First-principles data

With r2SCAN with spin–orbit coupling, we obtain for Mn2TiSi in Fm-3m a Mn orbital moment for magnetization along the a axis of 0.023 μ_B, a Ti orbital moment for magnetization along the a axis of -0.007 μ_B and a Si orbital moment for magnetization along the a axis of 0.003 μ_B.

Calculations on the Fm3̄m BaF₂(110)/Fd3̄m MgSc₂S₄(110) interface with r2SCAN+rVV10 yield a work of separation of 0.757 J m⁻², a shortest distance across the interface of 2.02 Å and an interfacial dipole shift of -1.72 eV.